* SrSc2(SeO3)4 (P-1), Cl on O's site, site 2i at 0.15 0.65 0.9, in the growth that favours it most: r2SCAN with HSE06 band edges charge-state +1 formation energy (E<sub>F</sub> at the VB maximum) -0.83 eV, charge-state 0 formation energy (E<sub>F</sub> at the VB maximum) 1.99 eV, charge-state -1 formation energy (E<sub>F</sub> at the VB maximum) 5.16 eV
* Ag<sub>2</sub>TeS<sub>3</sub> (No. 9), antisite Ag on the Te sublattice, Δμ at the growth limit of lowest defect ΔH<sub>f</sub>: r2SCAN with HSE06 band edges charge-state -3 formation energy (E<sub>F</sub> at the VB maximum) 5.69 eV
* wurtzstannite HgCu<sub>2</sub>GeS<sub>4</sub>, Sb substituting for Ge, Δμ at the growth limit of lowest defect ΔH<sub>f</sub>: r2SCAN with HSE06 band edges charge-state +1 formation energy (E<sub>F</sub> at the VB maximum) 0.55 eV, charge-state 0 formation energy (E<sub>F</sub> at the VB maximum) 1.44 eV, charge-state -1 formation energy (E<sub>F</sub> at the VB maximum) 2.63 eV
* BaSb2O6 (P-31m), Mo on Sb's site, in the growth that favours it most: r2SCAN with HSE06 band edges charge-state +1 formation energy (E<sub>F</sub> at the VB maximum) -1.92 eV, charge-state 0 formation energy (E<sub>F</sub> at the VB maximum) 1.13 eV, charge-state -1 formation energy (E<sub>F</sub> at the VB maximum) 6.10 eV
* Si2(CN2)N2 (Aea2), Zr on C's site, in equilibrium with the phases into which the crystal would decompose: r2SCAN with HSE06 band edges (remark: further charges may be stable) charge-state +2 formation energy (E<sub>F</sub> at the VB maximum) 1.99 eV, charge-state +1 formation energy (E<sub>F</sub> at the VB maximum) 2.42 eV, charge-state 0 formation energy (E<sub>F</sub> at the VB maximum) 4.32 eV
* Bi<sub>2</sub>Ca<sub>2</sub>Se<sub>5</sub> (No. 164), Pb substituting for Bi, Δμ at the growth limit of lowest defect ΔH<sub>f</sub>: r2SCAN+rVV10 with HSE06 band edges (remark: further charges may be stable) charge-state -1 formation energy (E<sub>F</sub> at the VB maximum) 0.79 eV
* In<sub>2</sub>CdGeAs<sub>4</sub> (No. 121), vacant Ge site, Δμ at the growth limit of lowest defect ΔH<sub>f</sub>: r2SCAN+rVV10 with HSE06 band edges charge-state +2 formation energy (E<sub>F</sub> at the VB maximum) 1.70 eV, charge-state +1 formation energy (E<sub>F</sub> at the VB maximum) 2.05 eV, charge-state 0 formation energy (E<sub>F</sub> at the VB maximum) 1.85 eV, charge-state -1 formation energy (E<sub>F</sub> at the VB maximum) 2.87 eV
* Pb6B10O21 (P-1), interstitial Pb, in the growth that favours it most: r2SCAN with HSE06 band edges charge-state -2 formation energy (E<sub>F</sub> at the VB maximum) 9.57 eV